Computed values

Compound  Space group  Method  Remark  Result
α-PbO2-type SnO2  -  SevenNet-0 (machine-learned potential)  -  cell volume V (12 atoms) 148.6 Å³
Ga2NiY  Cmcm  PBE  -  cell volume V (16 atoms) 279.7 Å³
Mn3Na4Si2O9  Cm  r2SCAN+U  -  cell volume V (Z = 2) 464.4 Å³; volume per atom 12.90 Å³
TlLi2AsCl6  R-3  r2SCAN  -  cell volume V (hexagonal axes, Z = 3) 802.9 Å³; volume per atom 26.76 Å³
Sc4S  Cmce  SevenNet-0 (machine-learned potential)  -  cell volume V 454.8 Å³; number of formula units Z 4
InSbSTe2  C2/m  PET-MAD-S 1.6+D3(BJ) (machine-learned potential)  -  cell volume V (Z = 4) 578.4 Å³
PdMgGeO4  Imma  r2SCAN  -  cell volume V (Z = 4) 316.4 Å³
rock-salt ScN  Fm-3m  PBE  -  cell volume V 91.50 Å³; number of atoms in the cell 8
SnCdCu2Te2Se2  C2  r2SCAN+rVV10  -  cell volume V 429.6 Å³; number of formula units Z 2; volume per atom 26.85 Å³
IrCoRuNb  F-43m  MS-PBEl  -  cell volume V 229.6 Å³; number of formula units Z 4
CoFeN2  P-4m2  TM  -  cell volume V (4 atoms) 37.40 Å³; volume per atom 9.349 Å³
BeZn4Se2Te3  R3m  PBEsol  -  cell volume V (hexagonal axes, 30 atoms) 736.2 Å³
PtPd5Ta4  Cmmm  r2SCAN+rVV10  -  cell volume V 313.9 Å³; number of formula units Z 2; volume per atom 15.70 Å³
Sn2GeSiO8  C2  PBEsol  -  cell volume V 379.4 Å³; number of formula units Z 2; volume per atom 15.81 Å³
Ni6GaAl  P4/mmm  PET-OMat-S (machine-learned potential)  -  cell volume V 90.59 Å³; number of formula units Z 1
Fe2Ru  Fmmm  PBE  -  cell volume V (12 atoms) 152.6 Å³; volume per atom 12.72 Å³
MgSc3Pt2  P4/mmm  PBEsol  -  cell volume V 112.6 Å³; number of formula units Z 1
In2Ca  Fd-3m  SCAN  -  cell volume V (Z = 8) 631.5 Å³; volume per atom 26.31 Å³
Nb2CaBa3O9  P-3m1  r2SCAN+rVV10  -  cell volume V 218.7 Å³; number of atoms in the cell 15
ordered W0.75Mo0.25O3  P4/mmm  PBEsol  -  cell volume V (16 atoms) 220.1 Å³; volume per atom 13.76 Å³
Ca2MgSn  Fm-3m  r2SCAN  -  cell volume V 454.4 Å³; number of formula units Z 4
InFeF6  R-3  r2SCANh  not the ground state  cell volume V (hexagonal axes) 327.9 Å³; number of atoms in the cell 24
GaLaN2  P3_121  PBEsol  -  cell volume V (12 atoms) 179.1 Å³
Tc5Si3  P4/mmm  r2SCAN  -  cell volume V 105.8 Å³; number of atoms in the cell 8